monoclinic Y-Ni-Ir compound Y2NiIr2 (C2/c), 193Ir nuclear gamma resonance (NGR) spectrum
functional: r²SCAN
isomer shift against Ir metal (Ir): 1.87 mm/s

monoclinic La-Ir-Au compound La2IrAu (P21/m), 193Ir nuclear gamma resonance (NGR) spectrum
functional: r²SCAN
isomer shift against Ir metal (Ir): 2.61 mm/s

tetragonal V-Ir compound V7Ir (I4/mmm), 193Ir nuclear gamma resonance (NGR) spectrum
functional: r²SCAN
isomer shift against Ir metal (Ir): 2.23 mm/s

monoclinic iridium tin phosphide IrSnP (P21/c), 193Ir nuclear gamma resonance (NGR) spectrum
functional: r²SCAN
isomer shift against Ir metal (Ir): 0.21 mm/s

CuCoIrO6 (P-1), 193Ir Mössbauer spectrum
functional: r²SCAN
isomer shift against Ir metal (Ir): 0.94 mm/s

rhombohedral Sr-Ir-Zn compound SrIrZn2 (R3m), 193Ir nuclear gamma resonance (NGR) spectrum
functional: r²SCAN
isomer shift against Ir metal (Ir): 0.77 mm/s

trigonal strontium aluminum iridium oxide SrAlIrO6 (P312), 193Ir nuclear gamma resonance (NGR) spectrum
functional: r²SCAN
isomer shift against Ir metal (Ir): 1.56 mm/s